Simulation summary

CoNi3 (space group I4/mmm); r2SCAN; hull distance 22 meV/atom; E_coh per atom 4.66 eV/atom; N(EF) 0.93 per eV per atom; band value of the electronic specific heat coefficient 8.76 mJ/(mol K²); density 9.22 g/cm³
La2Ni4SnGe3 (space group P-4m2); r2SCAN; hull distance 16 meV/atom; E_coh per atom 4.79 eV/atom; N(EF) 0.65 per eV per atom; band value of the electronic specific heat coefficient 15.4 mJ/(mol K²); density 7.91 g/cm³; formation energy per atom including spin-orbit coupling -0.656 eV/atom
Y4CSe2S (space group P2/m); r2SCAN; hull distance 1 meV/atom; E_coh per atom 5.83 eV/atom; N(EF) 0.29 per eV per atom; band value of the electronic specific heat coefficient 5.52 mJ/(mol K²); density 5.40 g/cm³
CsNaReS4 (space group P21/m); r²SCAN+rVV10; hull distance 57 meV/atom; E_coh per atom 4.05 eV/atom; N(EF) 0.41 per eV per atom; band value of the electronic specific heat coefficient 6.79 mJ/(mol K²); density 4.02 g/cm³; formation energy per atom including spin-orbit coupling -0.864 eV/atom
MgZrPd6 (space group P4/mmm); r2SCAN; hull distance 0.0 meV/atom; E_coh per atom 4.68 eV/atom; N(EF) 0.65 per eV per atom; band value of the electronic specific heat coefficient 12.16 mJ/(mol K²); density 10.02 g/cm³
VCuGaAl (space group Pmmm); r2SCAN; hull distance 25 meV/atom; E_coh per atom 4.01 eV/atom; N(EF) 0.29 per eV per atom; band value of the electronic specific heat coefficient 2.72 mJ/(mol K²); density 6.57 g/cm³
Na2MnNpTe4 (space group P2/m); r²SCAN+rVV10; hull distance 47 meV/atom; E_coh per atom 3.58 eV/atom; N(EF) 0.35 per eV per atom; band value of the electronic specific heat coefficient 6.72 mJ/(mol K²); density 5.88 g/cm³; formation energy per atom including spin-orbit coupling -0.978 eV/atom
YZrP (space group I4/mmm); r2SCAN; hull distance 73 meV/atom; E_coh per atom 5.58 eV/atom; N(EF) 0.68 per eV per atom; band value of the electronic specific heat coefficient 4.80 mJ/(mol K²); density 5.58 g/cm³